First-principles data

[r2SCAN+SOC] Sr(ClO4)2·4H2O (space group P-1, no. 2), n-type conduction: thermopower at 900 K for a doping level of 1e+18 cm⁻³ = -565 μV/K, thermopower at 900 K for a doping level of 1e+19 cm⁻³ = -368 μV/K, thermopower at 900 K for a doping level of 1e+20 cm⁻³ = -182 μV/K
[HSE06+SOC] Ag3Sc(AsO4)2 (space group C2/m, no. 12), positive charge carriers (holes) (remark: The holes are so heavy that they may hop rather than move in bands, which the calculation assumes): thermopower at 900 K for a doping level of 1e+18 cm⁻³ = 799 μV/K, thermopower at 900 K for a doping level of 1e+19 cm⁻³ = 600 μV/K, thermopower at 900 K for a doping level of 1e+20 cm⁻³ = 402 μV/K, thermopower at 900 K for a doping level of 1e+21 cm⁻³ = 197 μV/K
[HSE06+SOC] In2ZrBr6 (space group P4/mnc, no. 128), n-type conduction: thermopower at 900 K for a doping level of 1e+18 cm⁻³ = -745 μV/K, thermopower at 900 K for a doping level of 1e+19 cm⁻³ = -547 μV/K, thermopower at 900 K for a doping level of 1e+20 cm⁻³ = -350 μV/K, thermopower at 900 K for a doping level of 1e+21 cm⁻³ = -160 μV/K
[HSE06+SOC] Ba6Sc2W3O18 (space group R-3m, no. 166), positive charge carriers (holes): thermopower at 900 K for a doping level of 1e+18 cm⁻³ = 862 μV/K, thermopower at 900 K for a doping level of 1e+19 cm⁻³ = 664 μV/K, thermopower at 900 K for a doping level of 1e+20 cm⁻³ = 466 μV/K, thermopower at 900 K for a doping level of 1e+21 cm⁻³ = 266 μV/K
[HSE06] HoAl3 (space group Pm-3m), holes: thermopower at 900 K for a doping level of 1e+18 cm⁻³ = -1 μV/K, thermopower at 900 K for a doping level of 1e+19 cm⁻³ = -1 μV/K, thermopower at 900 K for a doping level of 1e+20 cm⁻³ = -1 μV/K, thermopower at 900 K for a doping level of 1e+21 cm⁻³ = -1 μV/K
[HSE06+SOC] BiZnInS4 (space group Imma, no. 74), n-type conduction: thermopower at 900 K for a doping level of 1e+18 cm⁻³ = -474 μV/K, thermopower at 900 K for a doping level of 1e+19 cm⁻³ = -283 μV/K, thermopower at 900 K for a doping level of 1e+20 cm⁻³ = -131 μV/K
[r2SCAN+SOC] Mg3ZnO4 (space group R-3m), electrons: thermopower at 900 K for a doping level of 1e+18 cm⁻³ = -512 μV/K, thermopower at 900 K for a doping level of 1e+19 cm⁻³ = -316 μV/K, thermopower at 900 K for a doping level of 1e+20 cm⁻³ = -139 μV/K
[HSE06+SOC] strontium feldspar (SrAl2Si2O8), n-type conduction: thermopower at 900 K for a doping level of 1e+18 cm⁻³ = -538 μV/K, thermopower at 900 K for a doping level of 1e+19 cm⁻³ = -342 μV/K, thermopower at 900 K for a doping level of 1e+20 cm⁻³ = -160 μV/K
[HSE06+SOC] AgTaF6 (space group P-31c, no. 163), n-type conduction (remark: The electrons are so heavy that they may hop rather than move in bands, which the calculation assumes): thermopower at 900 K for a doping level of 1e+18 cm⁻³ = -832 μV/K, thermopower at 900 K for a doping level of 1e+19 cm⁻³ = -634 μV/K, thermopower at 900 K for a doping level of 1e+20 cm⁻³ = -435 μV/K, thermopower at 900 K for a doping level of 1e+21 cm⁻³ = -236 μV/K
[HSE06+SOC] BaHfV2O8 (space group P-3m1), holes: thermopower at 900 K for a doping level of 1e+18 cm⁻³ = 787 μV/K, thermopower at 900 K for a doping level of 1e+19 cm⁻³ = 589 μV/K, thermopower at 900 K for a doping level of 1e+20 cm⁻³ = 392 μV/K, thermopower at 900 K for a doping level of 1e+21 cm⁻³ = 208 μV/K
[HSE06+SOC] C10H16Li4N2O10 (space group P-1, no. 2), positive charge carriers (holes) (remark: The holes are so heavy that they may hop rather than move in bands, which the calculation assumes): thermopower at 900 K for a doping level of 1e+18 cm⁻³ = 804 μV/K, thermopower at 900 K for a doping level of 1e+19 cm⁻³ = 606 μV/K, thermopower at 900 K for a doping level of 1e+20 cm⁻³ = 407 μV/K, thermopower at 900 K for a doping level of 1e+21 cm⁻³ = 206 μV/K
[r2SCAN+SOC] Hg2CdZnS4 (space group I-42m, no. 121), positive charge carriers (holes) (remark: The undoped crystal's own electrons and holes change the coefficient by 10 μV/K or more up to 10¹⁸ per cm³ at 900 K, and the second set's often at heavier doping and lower temperature too. Those values hang on the gap, and on giving electrons and holes the same relaxation time. r2SCAN usually makes a gap too narrow. HSE06 gives these bands a gap of 1.38 eV): thermopower at 900 K for a doping level of 1e+18 cm⁻³ = 284 μV/K, thermopower at 900 K for a doping level of 1e+19 cm⁻³ = 521 μV/K, thermopower at 900 K for a doping level of 1e+20 cm⁻³ = 333 μV/K, thermopower at 900 K for a doping level of 1e+21 cm⁻³ = 156 μV/K